{"compound": "BaO6PbRu2", "space_group": "P42/mcm", "method": "LAK", "remark": "another spin order may be lower", "magnetic moment [μB per formula unit]": 4.06}
{"compound": "AuNiZn", "space_group": "P4mm", "method": "r²SCAN+rVV10", "magnetic moment per formula unit [μB]": 0.00}
{"compound": "BaHo2NiO5", "space_group": "Immm", "method": "r²SCAN+U", "remark": "4f moments left out", "magnetic moment [μB/formula unit]": 0.00}
{"compound": "As2Co2NiO8", "space_group": "P21/c", "method": "r²SCAN", "magnetic moment per formula unit [μB]": 0.00}
{"compound": "Bi12EuOs4", "space_group": "Im-3", "method": "PBE+U", "remark": "another spin order may be lower", "magnetic moment per formula unit [μB]": 6.82}
{"compound": "MnPd", "space_group": "C2/m", "method": "PBE", "net moment [μB/formula unit]": 0.00}
{"compound": "TeTh", "space_group": "P-6m2", "method": "r²SCAN", "net magnetic moment [μB/formula unit]": 0.00}
{"compound": "AlIRb2S2", "space_group": "C2/m", "method": "HSEsol", "net magnetic moment [μB/formula unit]": 0.00}